With PBEsol, we obtain for AsFNbO7Ta (space group Amm2) a unit cell volume of 246.2 Å³, a number of atoms in the cell of 22 and a volume per atom of 11.19 Å³.
With PBE, we obtain for B5Mn3Pt3Rh6 (space group P-62m) a volume of the unit cell of 208.8 Å³ and a number of formula units Z of 1.
With PBEsol, we obtain for Al2InN12Sc9 (space group C2/m) a conventional cell volume (48 atoms) of 520.4 Å³ and a volume per atom of 10.84 Å³.
Calculations on Al2FeGaHf3Rh2 (space group Imm2) with r2SCAN yield a unit cell volume of 590.4 Å³ and a number of atoms in the cell of 36.
With PBEsol, we obtain for NiPtTe10 (space group C2/m) a unit cell volume of 661.1 Å³ and a number of atoms in the cell of 24.
Calculations on O2PbSeTi (space group P4/mmm) with SevenNet-0 (machine-learned potential) yield a volume of the unit cell of 81.89 Å³ and a number of formula units Z of 1.
Calculations on BeIn2S4 (space group Pc) with r2SCAN+rVV10 yield a unit cell volume of 308.0 Å³ and a number of formula units Z of 2.
Calculations on Ag3PTe4 (space group I-42m) with PBEsol yield a volume of the conventional unit cell (16 atoms) of 471.2 Å³ and a volume per atom of 29.45 Å³.
Calculations on B3Re7 (space group P6_3mc) with r2SCAN yield a unit cell volume (20 atoms) of 238.2 Å³ and a volume per atom of 11.91 Å³.
Calculations on NbSbTa2 (space group Ama2) with LAK yield a volume of the conventional unit cell (Z = 4) of 306.0 Å³ and a volume per atom of 19.13 Å³.
With PBEsol, we obtain for MoTi (space group I4/mmm) a volume of the unit cell of 248.2 Å³, a number of formula units Z of 8 and a volume per atom of 15.51 Å³.
With AM05, we obtain for Cd2HgSe4Zn (space group P-4m2) a unit cell volume of 219.8 Å³, a number of formula units Z of 1 and a volume per atom of 27.48 Å³.
Calculations on CuLi2N (space group P3m1) with PBEsol yield a unit cell volume (8 atoms) of 85.46 Å³ and a volume per atom of 10.68 Å³.
Calculations on B2 RuTi with CHGNet 0.3.0 (machine-learned potential) yield a volume of the unit cell of 29.37 Å³, a number of formula units Z of 1 and a volume per atom of 14.69 Å³.
With r2SCAN+rVV10, we obtain for lanthanum trifluoride (LaF3) (space group R-3c) a volume of the conventional unit cell (hexagonal axes, Z = 6) of 331.2 Å³.
With PET-MAD-S 1.6 (machine-learned potential), we obtain for CdMgSe5Zn3 (space group Imm2) a unit-cell volume of 491.5 Å³ and a number of formula units Z of 2.
With PBEsol, we obtain for Nd3SbTe3 (space group P2_13) a unit cell volume (28 atoms) of 824.6 Å³.
Calculations on rhodium diarsenide (RhAs2) (space group P2_1/c) with r2SCAN yield a unit cell volume of 209.6 Å³ and a number of formula units Z of 4.
With r2SCAN+U, we obtain for Fe2O5Sr2 (space group Pbam) a cell volume (18 atoms) of 233.5 Å³.
Calculations on KLaO2 (space group P63/mmc) with PBEsol yield a volume of the conventional unit cell (Z = 2) of 146.1 Å³.
With PBE, we obtain for simple cubic germanium a volume of the conventional unit cell (1 atom) of 19.92 Å³.
Calculations on Cu2NbPt (space group P4/mmm) with r2SCAN yield a unit cell volume (4 atoms) of 57.64 Å³ and a volume per atom of 14.41 Å³.
Calculations on Cu3Nb2S8 (space group P-3m1) with rVV10 yield a unit cell volume (13 atoms) of 292.3 Å³ and a volume per atom of 22.49 Å³.
With r2SCAN, we obtain for LaPdCuAu (space group R3m) a unit cell volume (hexagonal axes) of 250.1 Å³, a number of formula units Z of 3 and a volume per atom of 20.84 Å³.